DFT results

D022 Pt3V [I4/mmm] | r2SCAN | vibrational entropy at 50 K: 15.6 J/(mol K) | vibrational entropy at 100 K: 52.8 J/(mol K) | vibrational entropy at 200 K: 110.0 J/(mol K) | vibrational entropy at 298 K: 147.2 J/(mol K) | vibrational entropy at 600 K: 215.2 J/(mol K) | vibrational entropy at 1000 K: 266.0 J/(mol K)
monoclinic Y6P2Te3S [C2/m] | r2SCAN+rVV10 | formation energy relative to the convex hull: 18 meV/atom | cohesive energy (E_coh): 5.51 eV/atom | D(EF): 0.37 per eV per atom | band-structure Sommerfeld coefficient γ_band: 10.4 mJ/(mol K²) | density ρ: 5.51 g/cm³ | formation enthalpy with spin-orbit coupling: -1.864 eV/atom
Ru2CoCuAl2 [P4/mmm], (110) surface, 4.1 Å film | PBEsol+DMFT | Sommerfeld parameter γ: 34.350 mJ/(mol K²)
rhombohedral Sr4TeS3 [R-3m] | r2SCAN+rVV10 | constant-volume heat capacity at 50 K: 68.0 J/(mol K) | constant-volume heat capacity at 100 K: 139.2 J/(mol K) | constant-volume heat capacity at 200 K: 180.8 J/(mol K) | constant-volume heat capacity at 298 K: 190.4 J/(mol K) | constant-volume heat capacity at 600 K: 197.6 J/(mol K) | constant-volume heat capacity at 1000 K: 198.4 J/(mol K)
monoclinic Sc3PTe2 [C2/m] | r2SCAN | formation energy relative to the convex hull: 36 meV/atom | cohesive energy (E_coh): 4.82 eV/atom | D(EF): 0.58 per eV per atom | band-structure Sommerfeld coefficient γ_band: 8.16 mJ/(mol K²) | density ρ: 5.03 g/cm³ | formation enthalpy with spin-orbit coupling: -1.482 eV/atom
a-(HfO2)0.649(Y2O3)0.169(La2O3)0.122(Al2O3)0.061 | r2SCAN+rVV10 (remark: a learned potential made the glass) | vibrational entropy at 300 K: 2.55 k_B per atom | zero-point vibrational energy: 64.1 meV/atom
rhombohedral Pt3Ni3Mo2 [R-3m], 1:1 superlattice | PBEsol+DMFT | Sommerfeld parameter γ: 44.496 mJ/(mol K²)
half-Heusler AlLiSi | PET-OMAD-S (machine-learned potential) | min. optical phonon freq. at Γ (imag. as negative): 343.4 cm⁻¹ | direction-averaged CLTE at 300 K: 11.01 ppm/°C | Grüneisen parameter at 300 K: 1.050 | Cp at 300 K: 63.99 J/(mol K) | entropy at 298.15 K: 61.83 J/(mol K)